At the r2SCAN level, BaMg2Ag4 [I4/mmm, No. 139] shows an energy above the convex hull of 38 meV per atom, a cohesive energy Ec of 2.63 eV atom⁻¹, a Fermi-level density of states of 0.32 per eV per atom, a Sommerfeld constant without mass enhancement of 5.18 mJ/(mol K²) and a crystallographic density Dx of 6.53 g/cm³.
According to r2SCAN, NdAuSn [P63/mmc, No. 194] (remark: 4f levels left out) has an energy above the convex hull of 75 meV per atom, a Fermi-level density of states of 0.34 per eV per atom, a Sommerfeld constant without mass enhancement of 2.43 mJ/(mol K²), a crystallographic density Dx of 9.97 g/cm³ and a formation enthalpy with spin-orbit coupling of -0.873 eV atom⁻¹.
According to PBEsol+DMFT, ZrNi4Sb [F-43m, No. 216] has a γ of 43.164 mJ/(mol K²).
At the r2SCAN level, ZnH2Se2O8 [P21/c, No. 14] shows a vib. entropy (50 K) of 25 J/(mol K), a vib. entropy (100 K) of 74 J/(mol K), a vib. entropy (200 K) of 168 J/(mol K), a vib. entropy (298 K) of 243 J/(mol K), a vib. entropy (600 K) of 413 J/(mol K) and a vib. entropy (1000 K) of 559 J/(mol K).
According to r2SCAN+rVV10, Hf34.2Al4.2O35.1N26.5 glass (remark: a learned potential made the glass) has a vibrational entropy at 300 K of 2.42 k_B per atom and a phonon zero-point energy of 69.8 meV per atom.
At the r2SCAN level, La3NiPt [C2/m, No. 12] shows an energy above the convex hull of 57 meV per atom, a cohesive energy Ec of 5.02 eV atom⁻¹, a Fermi-level density of states of 0.91 per eV per atom, a Sommerfeld constant without mass enhancement of 10.70 mJ/(mol K²), a crystallographic density Dx of 8.09 g/cm³ and a formation enthalpy with spin-orbit coupling of -0.588 eV atom⁻¹.
According to PBEsol+DMFT, Y5NiSe4 [I4/m] (+2.4% biaxial strain in the (001) plane) has a γ of 18.12 mJ/(mol K²).
According to r2SCAN, quasi-harmonic to first order, at constant pressure, with the electrons' part, if any, Y11Mg9Ni4 [Cmmm] has a Cp(300 K) from r2SCAN of 595 J/(mol K).
At the r2SCAN+U level, ZnNiPtO4 [Imma, No. 74] shows a vib. entropy (50 K) of 7.0 J/(mol K), a vib. entropy (100 K) of 29.4 J/(mol K), a vib. entropy (200 K) of 80.5 J/(mol K), a vib. entropy (298 K) of 126.7 J/(mol K), a vib. entropy (600 K) of 231.0 J/(mol K) and a vib. entropy (1000 K) of 315.7 J/(mol K).
According to PBEsol+DMFT, TaPd5 [Cmmm] has a γ of 6.552 mJ/(mol K²).
At the r2SCAN, harmonic, at constant volume level, Sc5Si4 [P41212, No. 92] shows a molar heat capacity at constant volume at 298 K (harmonic, r²SCAN) of 201.6 J/(mol K).
At the PET-OMAD-S (machine-learned potential) level, IrAl7 [Cmmm, No. 65] shows a lowest ω_opt(Γ) (< 0 if imaginary) of 83.06 cm⁻¹, an average linear thermal expansion coefficient at 300 K of 20.04 ppm/K, a heat-capacity-weighted average of the mode Grüneisen parameters at 300 K of 2.691, a Cp at 300 K of 188.88 J/(mol K) and an absolute entropy at 298.15 K of 224.40 J/(mol K).
At the r2SCAN+rVV10 level, amorphous Zr66Hf34 oxide (remark: a learned potential made the glass) shows a vibrational entropy at 300 K of 2.31 k_B per atom and a phonon zero-point energy of 68.1 meV per atom.
According to PBEsol+DMFT, Z-phase NbCrN (+1% axial strain in the [110] direction) has a γ of 3.204 mJ/(mol K²).
According to r2SCAN, Ca2Ag2Ge [C2/m] has an energy above the convex hull of 96 meV per atom, a cohesive energy Ec of 3.13 eV atom⁻¹, a Fermi-level density of states of 0.65 per eV per atom, a Sommerfeld constant without mass enhancement of 7.60 mJ/(mol K²) and a crystallographic density Dx of 5.08 g/cm³.
According to PBEsol+DMFT, MgNi2AuN [P4/mmm, No. 123] has a γ of 11.495 mJ/(mol K²).
At the r2SCAN level, Ho2Fe2Si2C [C2/m] shows an energy above the convex hull of 0.0 meV per atom, a Fermi-level density of states of 0.34 per eV per atom, a Sommerfeld constant without mass enhancement of 5.53 mJ/(mol K²), a crystallographic density Dx of 7.87 g/cm³ and a total magnetization excluding 4f moments of 0.00 μB per formula unit.
At the PBEsol+DMFT level, Co5PtCu [I4mm] shows a γ of 122.64 mJ/(mol K²).
According to r2SCAN, Hf2Ni5P3 [Cmc21, No. 36] has an energy above the convex hull of 79 meV per atom, a cohesive energy Ec of 5.45 eV atom⁻¹, a Fermi-level density of states of 0.40 per eV per atom, a Sommerfeld constant without mass enhancement of 9.4 mJ/(mol K²), a crystallographic density Dx of 9.74 g/cm³ and a formation enthalpy with spin-orbit coupling of -0.837 eV atom⁻¹.
According to r2SCAN, Ni14CuZn [Amm2, No. 38] has an energy above the convex hull of 33 meV per atom, a cohesive energy Ec of 4.41 eV atom⁻¹, a Fermi-level density of states of 1.05 per eV per atom, a Sommerfeld constant without mass enhancement of 39.4 mJ/(mol K²) and a crystallographic density Dx of 9.22 g/cm³.
According to r2SCAN, CoRh8 [I4/mmm, No. 139] has an energy above the convex hull of 36 meV per atom, a cohesive energy Ec of 5.33 eV atom⁻¹, a Fermi-level density of states of 1.31 per eV per atom, a Sommerfeld constant without mass enhancement of 27.72 mJ/(mol K²) and a crystallographic density Dx of 12.07 g/cm³.
According to r2SCAN, Y2Ni3CuSi4 [P-4m2, No. 115] has an energy above the convex hull of 3 meV per atom, a cohesive energy Ec of 5.29 eV atom⁻¹, a Fermi-level density of states of 0.35 per eV per atom, a Sommerfeld constant without mass enhancement of 8.4 mJ/(mol K²) and a crystallographic density Dx of 5.92 g/cm³.
At the r2SCAN level, V4Pd5 [I4/mmm, No. 139] shows an energy above the convex hull of 42 meV per atom, a cohesive energy Ec of 4.59 eV atom⁻¹, a Fermi-level density of states of 0.64 per eV per atom, a Sommerfeld constant without mass enhancement of 13.50 mJ/(mol K²) and a crystallographic density Dx of 9.40 g/cm³.
According to r2SCAN, Y2Ag5Zn5 [Pmmm, No. 47] has an energy above the convex hull of 27 meV per atom, a cohesive energy Ec of 2.75 eV atom⁻¹, a Fermi-level density of states of 0.46 per eV per atom, a Sommerfeld constant without mass enhancement of 13.0 mJ/(mol K²) and a crystallographic density Dx of 7.90 g/cm³.
At the PBEsol+DMFT level, TaZrCrRu [P4mm, No. 99] shows a γ of 11.452 mJ/(mol K²).
According to r2SCAN+U+rVV10, Tl2AgMnBr6 [C2/m, No. 12] has an energy above the convex hull of 33 meV per atom, a Fermi-level density of states of 0.13 per eV per atom, a Sommerfeld constant without mass enhancement of 3.1 mJ/(mol K²), a crystallographic density Dx of 6.03 g/cm³ and a formation enthalpy with spin-orbit coupling of -0.813 eV atom⁻¹.
According to r2SCAN+rVV10, Cd2Sn2SbP3 [C2, No. 5] has a constant-volume heat capacity at 50 K of 69.6 J/(mol K), a constant-volume heat capacity at 100 K of 121.6 J/(mol K), a constant-volume heat capacity at 200 K of 169.6 J/(mol K), a constant-volume heat capacity at 298 K of 184.8 J/(mol K), a constant-volume heat capacity at 600 K of 195.2 J/(mol K) and a constant-volume heat capacity at 1000 K of 198.4 J/(mol K).
At the r2SCAN level, Au2TiSn [P4/mmm] shows an energy above the convex hull of 118 meV per atom, a cohesive energy Ec of 3.95 eV atom⁻¹, a Fermi-level density of states of 0.46 per eV per atom, a Sommerfeld constant without mass enhancement of 4.32 mJ/(mol K²) and a crystallographic density Dx of 12.66 g/cm³.
At the r2SCAN level, Pa4PSe2S [P2/m, No. 10] shows an energy above the convex hull of 2 meV per atom, a cohesive energy Ec of 6.10 eV atom⁻¹, a Fermi-level density of states of 1.65 per eV per atom, a Sommerfeld constant without mass enhancement of 31.04 mJ/(mol K²), a crystallographic density Dx of 10.46 g/cm³ and a formation enthalpy with spin-orbit coupling of -1.513 eV atom⁻¹.
According to r2SCAN, Mg5Ag6Zn [Immm] has an energy above the convex hull of 5 meV per atom, a cohesive energy Ec of 2.45 eV atom⁻¹, a Fermi-level density of states of 0.24 per eV per atom, a Sommerfeld constant without mass enhancement of 6.8 mJ/(mol K²) and a crystallographic density Dx of 6.57 g/cm³.
According to r2SCAN+rVV10, Ti-Bi-Si-O glass (cation ratio Ti:Bi:Si = 85:8:7) (remark: a learned potential made the glass) has a vibrational entropy at 300 K of 2.12 k_B per atom and a phonon zero-point energy of 75.1 meV per atom.
At the r2SCAN+rVV10 level, AgHg2InSe4 [I-42m, No. 121] shows an energy above the convex hull of 13 meV per atom, a cohesive energy Ec of 2.63 eV atom⁻¹, a Fermi-level density of states of 0.003 per eV per atom, a Sommerfeld constant without mass enhancement of 0.056 mJ/(mol K²), a crystallographic density Dx of 6.89 g/cm³ and a formation enthalpy with spin-orbit coupling of -0.368 eV atom⁻¹.